First-principles data

Within SevenNet-l3i5 (machine-learned potential), AgCuAlTe₃ (P1, no. 1) is found to have a unit cell volume of 178.1 Å³, a number of atoms in the cell of 6 and a volume per atom of 29.68 Å³.

Within r2SCAN, PtNi₂Cu₃ (P-6m2, no. 187) is found to have a unit cell volume of 72.09 Å³, a number of atoms in the cell of 6 and a volume per atom of 12.02 Å³.

Within r²SCAN+rVV10, Cs2SbOF5 (Cm) is found to have a unit cell volume of 335.5 Å³ and a number of atoms in the cell of 18.

NdRhSi (P2₁3, no. 198) was studied in r2SCAN, where its unit cell volume equals 251.6 Å³ and its number of formula units Z equals 4.

silver thiophosphate (Ag₃PS₄) (Pmn2₁, no. 31) was studied in r²SCANh, where its unit cell volume equals 344.5 Å³, its number of atoms in the cell equals 16 and its volume per atom equals 21.53 Å³.

Na₂BaSnCl₆ (R3, no. 146) was studied in B3LYP+SOC, where its unit cell volume (hexagonal axes, 30 atoms) equals 935.6 Å³.

Within PBEsol, Pb₄AlGa₃Si₄H₄ (P3m1, no. 156) is found to have a unit cell volume of 286.0 Å³ and a number of formula units Z of 1.

Within PET-OMAD-S+D3(BJ) (machine-learned potential), H₄NBr phase III is found to have a unit cell volume of 123.1 Å³ and a number of atoms in the cell of 12.

Within PET-MAD-S 1.6+D3(BJ) (machine-learned potential), MgBeSe₂ (Cm, no. 8) is found to have a unit cell volume (16 atoms) of 336.2 Å³.

TaW₂N₃ (P-62c, no. 190) was studied in MACE-MPA-0 (machine-learned potential), where its unit cell volume (12 atoms) equals 121.8 Å³ and its volume per atom equals 10.15 Å³.

Within BLYP, Ni₃SnN (Pm-3m, no. 221) is found to have a unit cell volume (5 atoms) of 63.17 Å³.

Within rVV10, C10Br22 (P-1) (remark: doubtful: the cells may differ in a second way, such as a distortion that only some of them made, so their differences needn't come from the stated change) is found to have a unit cell volume (Z = 1) of 783.5 Å³ and a volume per atom of 24.48 Å³.

Within PET-MAD-S 1.6+D3(BJ) (machine-learned potential), HfGe₃O₈ (Cc, no. 9) is found to have a unit cell volume (48 atoms) of 472.1 Å³.

Within r²SCAN+D3(BJ)-ATM, Sr₃W₂O₉ (R-3m, no. 166) is found to have a unit cell volume (hexagonal axes, Z = 3) of 535.0 Å³ and a volume per atom of 12.74 Å³.

VNi2Pd (P4/mmm) was studied in r2SCAN, where its unit cell volume (Z = 1) equals 48.93 Å³ and its volume per atom equals 12.23 Å³.

Within PET-OMAD-S (machine-learned potential), SrLaN4 (C2) is found to have a unit cell volume of 178.8 Å³, a number of formula units Z of 2 and a volume per atom of 14.90 Å³.

Within r2SCAN, Mg2CoH7 (Fm-3m) is found to have a unit cell volume of 262.0 Å³, a number of atoms in the cell of 40 and a volume per atom of 6.550 Å³.

SiSn (P-6m2, no. 187) was studied in r2SCAN, where its unit cell volume equals 108.5 Å³, its number of formula units Z equals 2 and its volume per atom equals 27.12 Å³.

CdHgZn₂S₄ (Cm, no. 8) was studied in r2SCAN, where its unit cell volume equals 360.3 Å³ and its number of formula units Z equals 2.

RbPCl₆ (C2/m, no. 12) was studied in PET-MAD-S 1.6 (machine-learned potential), where its unit cell volume equals 461.1 Å³ and its number of atoms in the cell equals 16.

Within PET-OMAD-S+D3(BJ) (machine-learned potential), Ca₄Mg₂As₂BiSb (Cm, no. 8) is found to have a unit cell volume of 519.6 Å³ and a number of formula units Z of 2.

NaSr(BF₄)(SO₄) (Pmmn, no. 59) was studied in HSE06, where its unit cell volume (24 atoms) equals 329.8 Å³ and its volume per atom equals 13.74 Å³.

Mn₃Sn (P6₃/mmc, no. 194) was studied in MACE-MPA-0 (machine-learned potential), where its unit cell volume equals 111.3 Å³, its number of formula units Z equals 2 and its volume per atom equals 13.91 Å³.

Within r²SCAN+rVV10, La₂SnSb (Cmcm, no. 63) is found to have a unit cell volume of 536.3 Å³, a number of atoms in the cell of 16 and a volume per atom of 33.52 Å³.